Calculations on CdF₅K₂Tl [Immm, no. 71] with r²SCAN yield an effective hole mass parallel to a of 0.67 m₀ and a hole eff. mass (b direction) of 16 m₀.